Calculated properties

Compound	Space group	Case	Method	Core-level shift in the initial-state approximation [eV]
V₃CaO₈	C2/m	vanadium 2p core state, reference: vanadium, in space group 229	r2SCAN meta-GGA	1.75
VP₂O₇	P2₁	vanadium 2p core state, reference: vanadium, in space group 229	r2SCAN meta-GGA	2.18
filled skutterudite Fe₄UP₁₂	-	uranium 4f core state, reference: uranium, in space group 63	r2SCAN meta-GGA	-0.88
Y₇LaO₁₂	C2/c	lanthanum 3d core state, reference: fcc lanthanum, in space group 225	r2SCAN meta-GGA	-4.38